DFT results

1. 3R-molybdenum sulfide selenide, for T = 600 K: r2SCAN+rVV10 phonon frequency at which cumulative κ<sub>lat</sub> reaches 50% of the total 84 cm⁻¹, phonon frequency at which cumulative κ<sub>lat</sub> reaches 90% of the total 145 cm⁻¹
2. YNbNi2Sn2 (R3m): GGA-PBEsol E<sub>f</sub> -0.57 eV per atom
3. AgBr<sub>3</sub> (R-3m): r2SCAN+rVV10 average volume per atom 30.1 Å³ per atom
4. In<sub>5</sub>Ag (P4/mmm), (110) surface plane, 4.6 Å thick film: r2SCAN+rVV10 near-Fermi-level density of states (DOS, window half-width ≈ 0.2 eV) 0.596 states/eV per atom
5. InNi<sub>5</sub>Te (P4/mmm), neutral V<sub>Te</sub>, simulation box of 28 atoms: r2SCAN+SOC near-Fermi-level density of states (DOS, window half-width ≈ 0.4 eV) 0.885 states/eV per atom
6. Gd3ONSe2 (C2/m): r²SCAN (remark: without LO-TO splitting) highest optical phonon frequency at Γ 586 cm⁻¹
7. Rh<sub>2</sub>Mg<sub>3</sub>La<sub>2</sub> (C2/m): r²SCAN 5d orbital population per La atom (occupied states) 2.5, occupied La 5d band center relative to the Fermi level -1.93 eV, 4f orbital population per La atom (occupied states) 0.2, occupied La 4f band center relative to the Fermi level -1.61 eV, 4d orbital population per Rh atom (occupied states) 8.6, occupied Rh 4d band center relative to the Fermi level -2.21 eV
8. CaNiCuGa (R3m): r²SCAN D(E<sub>F</sub>) 0.47 per eV per atom
9. columbite-type zinc metavanadate, (010) surface plane: r2SCAN+rVV10 surface semilocal IP 8.67 eV, surface EA (semi-local DFT) 6.23 eV
10. Li2LaPuO2Se2 (P4mm): r2SCAN shifted to the HSE06 gap computed E<sub>onset</sub> − E<sub>g</sub> 0.05 eV, photon energy hν at the 10 per micron onset of direct absorption 4.80 eV, α<sub>dir</sub>(589 nm) 0.00 per μm, limiting efficiency of a 0.5-micrometre-thick solar cell based on the direct absorption spectrum 9.0 %
11. C<sub>20</sub>H<sub>24</sub>CdCl<sub>2</sub>N<sub>4</sub>O<sub>10</sub> (P-1): r2SCAN+rVV10 electron effective mass m<sub>n</sub>* (density of states) 2.1 mₑ, CB effective density of states at 300 K 7.6e+19 per cm³, energy separation to the next conduction band 0.09 eV, effective mass of holes 3.5 mₑ, density-of-states mass m<sub>d</sub>* for holes 4.2 mₑ, effective density of states in the valence band at 300 K 2.1e+20 per cm³
12. VK<sub>2</sub>Se<sub>3</sub> (P-1): r2SCAN+rVV10 effective mass of holes at 2° to the a-axis 3.9 mₑ, hole effective mass m<sub>h</sub>* at 7° from the b* axis 18 mₑ, hole effective mass at 17° from the c* axis 29 mₑ
13. SiC, B migration by the interstitial mechanism, 4H, charge +3: r²SCAN (remark: this method missed its lab check) energy barrier for diffusion within the (0 0 1) plane 1.39 eV
14. BiInNi<sub>2</sub>Hf<sub>2</sub> (I-42d): r²SCAN Fröhlich polaron coupling constant for holes 0.205, hole polaron binding energy 5.9 meV, hole polaron effective mass 0.81 mₑ, average ħω_LO 29 meV
15. MgZr3N (Pm-3m): MACE-MPA-0 (machine-learned potential) min. optical phonon freq. at Γ (imag. as negative) 138.0 cm⁻¹
16. SnV<sub>4</sub>GeN<sub>2</sub> (P-6m2): r²SCAN density of states at the Fermi energy including spin-orbit interaction 0.65 per eV per atom